When the interface of LaScO<sub>3</sub> with KNb<sub>0.75</sub>Sb<sub>0.25</sub>O<sub>3</sub>, coherently strained to (001)-oriented LaScO<sub>3</sub> is calculated with a dielectric-dependent hybrid+SOC, the valence band lineup (LaScO<sub>3</sub> measured from KNb<sub>0.75</sub>Sb<sub>0.25</sub>O<sub>3</sub>) is 0.091 eV, the calculated band gap of LaScO<sub>3</sub> is 6.168 eV and the calculated band gap of KNb<sub>0.75</sub>Sb<sub>0.25</sub>O<sub>3</sub> is 3.056 eV.